We ran HSE06 on tetragonal AuBr₆Cs₂Mn in I4/mmm and found that its conventional cell volume (20 atoms) is 716.7 Å³.
When NbTaC2 in P4/mmm is calculated with AM05, the unit cell volume is 43.79 Å³ and the number of atoms in the cell is 4.
We ran r²SCAN+rVV10 on zinc-blende PbS and found that its unit cell volume is 283.8 Å³ and its number of formula units Z is 4.
When orthorhombic Cu₂NaNbS₄ in Ama2 is calculated with r2SCAN, the conventional cell volume (32 atoms) is 765.8 Å³.
We ran r²SCAN+rVV10 on Sb2AsBr2 in C2/m and found that its unit cell volume (20 atoms) is 642.8 Å³ and its volume per atom is 32.14 Å³.
When Co3PtN in Pm-3m is calculated with PBEsol, the conventional cell volume (5 atoms) is 52.71 Å³.
When Ti2MoNi in P4/mmm is calculated with rev-vdW-DF2, the cell volume is 58.04 Å³, the number of atoms in the cell is 4 and the volume per atom is 14.51 Å³.
When rhombohedral Cl₆MgSn in R3̄ is calculated with PBEsol, the unit cell volume (hexagonal axes) is 560.8 Å³, the number of atoms in the cell is 24 and the volume per atom is 23.37 Å³.
When tetragonal AlF₆LiRb₂ in P4/mmm is calculated with r²SCAN0, the unit-cell volume is 134.6 Å³ and the number of atoms in the cell is 10.
We ran r2SCAN on ScZrCu in C2/m and found that its cell volume V is 232.3 Å³ and its number of formula units Z is 4.
When tetragonal MoRuTi₂ in P4/mmm is calculated with LDA, the cell volume V (Z = 1) is 57.27 Å³.
We ran r2SCAN on orthorhombic Ga₄Hf₂Ti₃ in Cmcm and found that its volume of the unit cell (36 atoms) is 618.5 Å³ and its volume per atom is 17.18 Å³.
We ran r²SCAN+rVV10 on monoclinic C₂H₅CuO₄P in P2₁/c and found that its unit-cell volume (52 atoms) is 522.1 Å³ and its volume per atom is 10.04 Å³.
We ran HSE06 on tetragonal Mg₆O₂OsS₆ in I4/mmm and found that its volume of the conventional unit cell is 503.0 Å³ and its number of formula units Z is 2.
We ran PBE+D3(BJ) on demicheleite-(Cl) (BiClS) and found that its unit cell volume (12 atoms) is 303.4 Å³.
When monoclinic C₂TeTh₂ in C2/c is calculated with r2SCAN, the unit cell volume (20 atoms) is 438.6 Å³ and the volume per atom is 21.93 Å³.